DFT-r2SCAN gives intermetallic TaW3Mo4 (Pmmm, orthorhombic) an average volume per atom of 16.0 Å^3/atom.
r²SCAN+rVV10 gives C14H14O2S2 (P-1, triclinic) a hole mass m_h at 23 degrees from [111] of 1.7 m₀, a hole mass m_h at 23 degrees from [1−1−1] of 6.1 m₀ and an effective mass of holes at 19° to the c-axis of 11 m₀.